Calculated properties

r²SCAN+rVV10 predicts that In2FeSe3S (space group P1, no. 1) has a largest atomic moment of 3.29 μB, a magnetisation of 0.00 T and a lead of parallel spins over the best other order of -6 meV per magnetic atom. dielectric-dependent PBE0 predicts that the GaN/a-Er2Ti2O7 interface (remark: a learned potential made the glass; 4f levels left out) has a computed insulator gap of 5.364 eV. DFT-r2SCAN predicts that Mg_Hf–Y_Zr in ordered Hf0.5Zr0.5O2 (space group Pc, no. 7) (alloy in an ordered configuration) (remark: the host may rearrange around Mg_Hf–Y_Zr(0); the host may rearrange around Mg_Hf(+1); a lower state of Mg_Hf(+1) may be missing) has a binding energy (positive if they attract) (Mg_Hf(+1) + Y_Zr(-1) → Mg_Hf–Y_Zr(0)) of 0.78 eV. r²SCAN+rVV10 predicts that a-HfO2-SiO2-SrO (35 mol% SiO2 and 8 mol% SrO, balance HfO2) (remark: a learned potential made the glass; this method failed its lab check; its conductivities tend to be low) has a Allen-Feldman thermal conductivity (600 K) of 0.770 W/(m K). DFT-r2SCAN gives IrAl3 intermetallic (space group P63/mmc, no. 194) a plasma frequency of 3.45 eV, a rms Fermi velocity of 5.52 ×10⁵ m/s, a resistivity times mean free path of 27.6 ×10⁻¹⁶ Ω m², a lowest plasma frequency of 3.37 eV, a highest plasma frequency of 3.60 eV and a resistivity times mean free path along best axis of 19.7 ×10⁻¹⁶ Ω m². r²SCAN+rVV10 gives the lithium calcium copper telluride Li3CaCuTe3 (space group R3m, no. 160) a density of 4.44 g/cm³, an energy above competing phases of 38 meV/atom and a cohesive energy of 3.46 eV/atom. r²SCAN+rVV10 with independent particles and HSE06's gap, at long wavelengths predicts that NdAsSe (space group Imm2, no. 44) (gap: HSE06, wavelength: 589, thickness: 500) has a long-wave refractive index by independent particles of 4.88 and a long-wave birefringence by independent particles of 3.070. DFT-r2SCAN predicts that a (10-1) slab of Pd4Cu3 intermetallic (space group C2/m, no. 12) (remark: perhaps lowered by a distortion) has a surface energy of 1.6 J/m². DFT-r2SCAN predicts that Ca3Ni4Al4 intermetallic (space group I-43m, no. 217) has a bulk modulus of 81 GPa. GAM predicts that ZrHf2SiSe8 (space group P-42m, no. 111) has a reflectance at 589 nm of 37.05 %, a refractive index at 589 nm of 3.469, an extinction coefficient at 589 nm of 1.439, a refractive index at 193 nm of 1.434 and an extinction coefficient at 193 nm of 1.888. DFT-PBEsol predicts that KAlTe2 (space group P42/m) has a shear modulus (Hill average) of 2.15 GPa, a Young's modulus (Hill average) of 5.77 GPa, an energy relative to the C2/c structure of 44.16 meV/atom, a Poisson's ratio (Hill average) of 0.345 and a longitudinal speed of sound in a polycrystal of 1.780 km/s. DFT-r2SCAN gives Cu_Ga–S_As in zinc-blende GaAs (space group F-43m, no. 216) a binding energy (positive if they attract) (Cu_Ga(-1) + S_As(+1) → Cu_Ga–S_As(0)) of 0.66 eV and a binding energy (positive if they attract) (Cu_Ga(-2) + S_As(+1) → Cu_Ga–S_As(-1)) of 0.90 eV. DFT-r2SCAN gives IrPdIn2 intermetallic (space group P4/mmm, no. 123) a field gradient Vzz (Pd) of 3.45 ×10²¹ V/m², a field gradient's asymmetry (Pd) of 0.00, a quadrupole coupling size (Pd) of 55.0 MHz, a highest NQR line (Pd) of 16.5 MHz, a field gradient Vzz (In) of -3.31 ×10²¹ V/m² and a field gradient's asymmetry (In) of 0.00. DFT-r2SCAN predicts that the indium tin fluoride InSnF5 (space group Immm, no. 71) ((001) biaxial strain, ε = -1.5%) has a computed smallest direct gap of 3.219 eV. DFT-HSE06 gives the zinc chromium oxide ZnCr2O7 (space group P21, no. 4) a computed band gap of 3.7 eV. DFT-r2SCAN gives La3YAl4 intermetallic (space group P4/mmm, no. 123) a bulk modulus of 54 GPa. DFT-HSE06 gives a (101) slab of hafnium aluminum phosphide Hf4AlP (space group P4/mcc, no. 124) (film 8.2 angstroms in thickness) a density of states within about 0.2 eV of the Fermi level of 0.529 states/eV per atom. DFT-HSE06 predicts that the Ag_K defect in AgK2SbS4 (space group Pnn2, no. 34) (crystallographic site 2a located at 0, 0, 0) (remark: further charges may be stable) has a transition level above valence band (0/-2) of 1.93 eV and a transition level below conduction band (0/-2) of 0.27 eV. r²SCAN+rVV10 with HSE06 band edges gives F on Cl's site in CdC4N2H4Cl2 (space group C2/m) (in equilibrium with the phases into which the crystal would decompose) (remark: further charges may be stable) a formation energy with Fermi level in mid gap of 0.40 eV. vdW-DF3-opt1 predicts that the niobium sulfide Nb5S2 (space group I4/mmm, no. 139) has a formation energy of -0.7 eV per atom. dielectric-dependent PBE0 gives the 4H-SiC/a-Al0.7Si0.3O1.2N0.3 interface (remark: a learned potential made the glass) a computed insulator gap of 6.469 eV. DFT-HSE06 gives the indium molybdenum oxide InMoO4 (space group P-3m1, no. 164) a computed band gap of 4.1 eV. r²SCAN+rVV10 predicts that the calcium lutetium copper telluride CaLuCuTe3 (space group P21/m, no. 11) has a mean Bader charge (Ca) of 1.48 e, a mean Bader charge (Lu) of 1.80 e, a mean Bader charge (Cu) of 0.13 e and a mean Bader charge (Te) of -1.13 e. r²SCAN+rVV10 gives the zinc manganese indium telluride Zn4MnIn2Te8 (space group I-4m2, no. 119) a largest atomic moment of 4.34 μB, a magnetisation of 0.00 T and a lead of parallel spins over the best other order of -13 meV per magnetic atom. r²SCAN+rVV10 predicts that the strontium cadmium indium chloride SrCdIn2Cl6 (space group P4mm, no. 99) has a distance to the next valence band of 0.00 eV. HSEsol predicts that ordered FeSi4As1.5P2.5 (space group P1, no. 1) (ordered P1 structure with 47% unlike-atom pairs) has a computed smallest direct gap of 1.842 eV. DFT-r2SCAN predicts that CoGe2 (space group C2/m) has a shear modulus of 64.8 GPa, a Young's modulus of 168 GPa, a Poisson ratio of 0.30, a density of 7.92 g/cm³, a hydrostatic bulk modulus of 136 GPa and a universal anisotropy index of 1.5. In the lab, CoGe2 (face-centered orthorhombic) shows a density of 7.5 g/cm³. DFT-r2SCAN predicts that the hafnium aluminum boride HfAlB4 (space group Immm, no. 71) has a reflectance (450 nm) of 47 %, a reflectance (550 nm) of 49 %, a reflectance (633 nm) of 49 % and a reflectance (650 nm) of 49 %. DFT-r2SCAN predicts that MoAg3O3F3 (space group R3, no. 146) (remark: signs depend on the cell's orientation) has a piezoelectric stress coefficient (e11) of 0.02 C/m², a piezoelectric stress coefficient (e14) of 0.14 C/m², a piezoelectric stress coefficient (e15) of -0.19 C/m², a piezoelectric stress coefficient (e22) of -0.07 C/m², a piezoelectric stress coefficient (e31) of -0.29 C/m² and a piezoelectric stress coefficient (e33) of 0.19 C/m². DFT-r2SCAN gives ScCo4Sn intermetallic (space group F-43m, no. 216) a magnetisation of 0.98 T and a spin polarisation at Fermi level of -93 %. DFT-r2SCAN gives Sc2SiO5 (space group I41/amd, no. 141) a distance to the next valence band of 0.00 eV. r²SCAN+rVV10 gives the calcium magnesium tin telluride Ca2MgSn3Te6 (space group C2/m, no. 12) a shear modulus of 25.2 GPa, a Young's modulus of 63.5 GPa, a Poisson ratio of 0.26, a density of 5.41 g/cm³, a hydrostatic bulk modulus of 43.5 GPa and a universal anisotropy index of 1.4.